DFT results

DFT (r2SCAN) gives tetragonal FePt5As (P4/mmm) a plasma frequency of 2.41 eV, a rms Fermi velocity of 4.01 ×10⁵ m/s, a resistivity times mean free path of 37.8 ×10⁻¹⁶ Ω m², a lowest plasma frequency of 2.22 eV, a highest plasma frequency of 2.76 eV and a resistivity times mean free path along best axis of 32.3 ×10⁻¹⁶ Ω m². r2SCAN shifted to the HSE06 gap gives rhombohedral Ti3W(PO4)6 (R3) a refractive index at 589 nm (across c) of 1.93 and a refractive index at 589 nm (along c) of 1.91. r2SCAN+rVV10 predicts that rhombohedral Hg9(AsO4)4 (R3c) has an energy of formation of -0.92 eV/atom. DFT (r2SCAN) gives La6Co3Te (P21/m) an electrons per atom (filled shells, La 5d) of 2.3, a band centre from the Fermi level (filled shells, La 5d) of -1.71 eV, an electrons per atom (filled shells, La 4f) of 0.2, a band centre from the Fermi level (filled shells, La 4f) of -1.46 eV, an electrons per atom (filled shells, Co 3d) of 8.0 and a band centre from the Fermi level (filled shells, Co 3d) of -1.56 eV. BLYP predicts that cubic PdTl2Br6 (Fm-3m) has a volume of 34.9 Å³/atom. DFT (r2SCAN) gives cubic Cu3N (Pm-3m) an elastic constant (C11) of 268 GPa, an elastic constant (C12) of 59.8 GPa and an elastic constant (C44) of 19.6 GPa. r2SCAN+rVV10 gives Mn substituting for Ge (site 1 of 5) in Ge7C (Pmm2) (1 in 56) (remark: doubtful: it includes the strain energy of another functional's geometry) a substitution energy of 1.00 eV. r2SCAN+rVV10 predicts that Cs2NaErCl6 (Fm-3m) (remark: without LO-TO splitting) has a top optical phonon of 300 cm-1. DFT (r2SCAN) gives TiNb2TaC3 (R3m) an energy of formation of -0.73 eV/atom. DFT (r2SCAN) predicts that trirutile-type Li2GeF6 has an electron mass (in the ab plane) of 0.88 m_e and an electron mass (along c) of 0.82 m_e. DFT (r2SCAN) gives monoclinic Li2V2O5F2 (Cc) a hole mass (at 13° from c) of 1.5 m_e, a hole mass (at 13° from the normal to the bc plane) of 3.8 m_e and a hole mass (along b) of 15 m_e. r2SCAN+D4 predicts that rhombohedral CaHOF (R3m) (-0.8% isotropic strain within the (0001) plane) has a computed smallest direct gap of 5.655 eV. DFT (r2SCAN) gives tetragonal VAu4 (I4/m) a rms displacement along one axis at 298 K (V) of 0.087 Å and a rms displacement along one axis at 298 K (Au) of 0.089 Å. DFT (r2SCAN) gives Ca2ScPt4Si3 (P-4m2) a shear modulus of 34.6 GPa, a Young's modulus of 95.1 GPa, a Poisson ratio of 0.37, a density of 8.96 g/cm³, a hydrostatic bulk modulus of 124 GPa and a universal anisotropy index of 0.99. DFT (r2SCAN) gives Ca2MgZn16 (R3m) a mean Bader charge (Ca) of 1.35 e, a mean Bader charge (Mg) of 1.52 e and a mean Bader charge (Zn) of -0.26 e. r2SCAN+rVV10 with HSE06 band edges predicts that K3P(10-10) on SrTiO3(110), lattice match 2 has a valence offset (film less substrate) of 2.92 eV and a conduction offset (film less substrate) of 0.457 eV.